First-principles data

ScVO₄ (No. 63), Oᵢ | r²SCAN with HSE06 band edges | (+/2+) thermodynamic transition level above the valence band edge: 0.19 eV | (+/2+) thermodynamic transition level below the conduction band edge: 4.44 eV | (0/+) thermodynamic transition level above the valence band edge: 1.81 eV | (0/+) thermodynamic transition level below the conduction band edge: 2.82 eV | (2−/0) thermodynamic transition level above the valence band edge: 2.92 eV | (2−/0) thermodynamic transition level below the conduction band edge: 1.70 eV
Hf₃Co₂Ni (No. 65) | r2SCAN meta-GGA | ΔEf: -0.38 eV atom⁻¹
Rh₂Si (No. 62) | r2SCAN meta-GGA | net spin moment: 0.00 Bohr magnetons per atom
LaMg2Ni3 (P6/mmm) | r2SCAN meta-GGA | shear modulus μ: 41.3 GPa | E-modulus: 106 GPa | Poisson's ratio: 0.28 | crystallographic density Dx: 5.62 g/cm³ | modulus of hydrostatic compression: 81.0 GPa | universal anisotropy index A^U: 0.18